With DFT-r2SCAN, we obtain for MoRu3B8 in Pmm2 a total magnetic moment per formula unit of 0.00 μB.
Calculations on NiFeO2 in R-3m, no. 166 with DFT-PBEsol (remark: another spin order may be lower) yield a total magnetic moment per formula unit of 5.92 μB.
Calculations on CaBa2Ge2O7 in P-421m, no. 113 with r2SCANh yield a total magnetic moment per formula unit of 0.00 μB.
With SCAN, we obtain for CsCl-type MnHg a total magnetic moment per formula unit of 0.00 μB.
With rev-vdW-DF2, we obtain for Mn2NbZr in P4/mmm, no. 123 a total magnetic moment per formula unit of 0.35 μB.
With DFT-r2SCAN, we obtain for NbCr3Al24Ca16O64 in I-4, no. 82 a total magnetic moment per formula unit of 0.96 μB.
With DFT (LDA), we obtain for CoNiSi2 in Pmm2 a total magnetic moment per formula unit of 0.25 μB.
With vdW-DF-cx, we obtain for BiRhSb in P21/c, no. 14 a total magnetic moment per formula unit of 0.00 μB.
With r2SCAN+U, we obtain for Ti4Ni15O24 in P-3m1, no. 164 a total magnetic moment per formula unit of 16.00 μB.
Calculations on Mg9MnO16As2 in R-3m, no. 166 with r2SCAN+U+rVV10 yield a total magnetic moment per formula unit of 0.00 μB.
With r2SCAN+rVV10, we obtain for La2CaTe2 in P4/mbm, no. 127 a total magnetic moment per formula unit of 0.00 μB.
With DFT-r2SCAN, we obtain for PtRhV2 in P4/mmm, no. 123 a total magnetic moment per formula unit of 0.00 μB.
With DFT-HSE06, we obtain for CuLaAsO in P4/nmm, no. 129 a total magnetic moment per formula unit of 0.00 μB.
With r2SCAN+rVV10, we obtain for KGe2Te2 in P-3m1, no. 164 a total magnetic moment per formula unit of 0.00 μB.
Calculations on MnTlSe2 in I-4m2, no. 119 with DFT-r2SCAN yield a total magnetic moment per formula unit of 4.0 μB.
With optB88-vdW, we obtain for SrVSb2 in I4/mmm (remark: not the ground state) a total magnetic moment per formula unit of 0.53 μB.